Calculated properties

C$_{19}$H$_{15}$BINO$_{2}$ [P$\bar{1}$, triclinic]; r²SCAN+rVV10; shortest H–O distance 0.99 Å; shortest C–H distance 1.08 Å; shortest C–N distance 1.34 Å; shortest B–O distance 1.36 Å; d$_{NN}$(C–C) 1.37 Å; shortest C–I distance 2.11 Å
Ca1 Ga4 S7 [Pmn2$_{1}$, orthorhombic]; r2SCAN meta-GGA; shortest Ga–S distance 2.24 Å; shortest Ca–S distance 2.76 Å
LaPd4Al8 [I4/mmm]; r2SCAN meta-GGA; shortest Pd–Al distance 2.62 Å; d$_{NN}$(Al–Al) 2.67 Å; shortest La–Al distance 3.12 Å
C$_{15}$H$_{16}$N$_{2}$S [P$\bar{1}$, triclinic]; r²SCAN+rVV10; shortest H–N distance 1.01 Å; shortest C–H distance 1.08 Å; shortest C–N distance 1.35 Å; d$_{NN}$(C–C) 1.39 Å; shortest C–S distance 1.69 Å
Ca1 Mo1 N2 [P6$_{3}$/mmc, hexagonal]; r2SCAN meta-GGA; shortest Mo–N distance 2.15 Å; shortest Ca–N distance 2.36 Å
In1 Mn2 Ti3 [P4/mmm, tetragonal]; r2SCAN meta-GGA; shortest Ti–Mn distance 2.51 Å; shortest Ti–In distance 2.95 Å
Li4NdHo3Se8 [R-3m]; r2SCAN meta-GGA; shortest Li–Se distance 2.80 Å; shortest Ho–Se distance 2.85 Å; shortest Nd–Se distance 2.92 Å
Bi1 Br8 K1 Sn2 [P2/m, monoclinic]; r²SCAN+rVV10; shortest Bi–Br distance 2.87 Å; shortest Sn–Br distance 2.87 Å; shortest K–Br distance 3.15 Å
Cs2ScTe3 [Cmcm]; r²SCAN+rVV10; shortest Sc–Te distance 2.70 Å; shortest Cs–Te distance 3.86 Å
Na2CaVO(PO4)2 [Pnma]; r²SCAN+U; shortest P–O distance 1.52 Å; shortest V–O distance 1.61 Å; shortest Na–O distance 2.27 Å; shortest Ca–O distance 2.30 Å
Sr8AsP3Br4 [R-3m]; r²SCAN+rVV10; shortest Sr–P distance 3.00 Å; shortest Sr–As distance 3.03 Å; shortest Sr–Br distance 3.31 Å
Remeika phase Tb$_{3}$Co$_{4}$Sn$_{13}$; r2SCAN meta-GGA; shortest Co–Sn distance 2.58 Å; d$_{NN}$(Sn–Sn) 3.00 Å; shortest Tb–Sn distance 3.29 Å
Au2 La2 Si3 [Cmcm, orthorhombic]; r2SCAN meta-GGA; d$_{NN}$(Si–Si) 2.35 Å; shortest Au–Si distance 2.54 Å; shortest La–Au distance 3.14 Å; shortest La–Si distance 3.19 Å
As2 Co1 La1 Rh1 [P4/nmm, tetragonal]; r2SCAN meta-GGA; shortest Co–As distance 2.44 Å; shortest Rh–As distance 2.45 Å; shortest La–Co distance 3.20 Å
Br1 Mn1 Y1 [P$\bar{3}$m1, trigonal]; r²SCAN+rVV10; d$_{NN}$(Mn–Mn) 2.28 Å; shortest Y–Br distance 2.93 Å
I8 Mn3 Sr1 [R$\bar{3}$m, rhombohedral]; r²SCAN+U+rVV10; shortest Mn–I distance 2.95 Å; shortest Sr–I distance 3.18 Å